DFT (r2SCAN) run on In3 Na2 in P4/m, #83 finished: unit cell volume = 256.7 Å³, number of formula units Z = 2